DFT results

monoclinic TcCdAc2O6 (C2/m, no. 12) was studied in r2SCAN, where its magnetic moment equals 0.00 μB/formula unit.
Within r2SCAN, orthorhombic NbNa3O4 (Fmm2, no. 42) is found to have a magnetic moment of 0.00 μB per formula unit.
orthorhombic InAuNb4Ta2 (Pmma, no. 51) was studied in r2SCAN, where its magnetic moment equals 0.00 μB per formula unit.
Within r2SCAN+rVV10, monoclinic YBr2Cl (C2/m, no. 12) is found to have a total magnetic moment of 0.00 μB per formula unit.
Within r2SCAN+rVV10, monoclinic SnZrRb2Te4 (C2/c, no. 15) is found to have a magnetic moment of 0.00 μB per formula unit.
Within r2SCAN+rVV10, tetragonal TiMg2Ba2P4 (P42/mcm, no. 132) is found to have a magnetic moment of 0.00 μB/formula unit.
cubic MoTl2NaF6 (Fm-3m, no. 225) was studied in r2SCANh, where its magnetic moment equals 3.0 μB/formula unit.
Y10Sn3Sb3 (P-62m) was studied in r2SCAN (remark: the magnetic order is undecided), where its magnetic moment per formula unit equals 0.00 μB.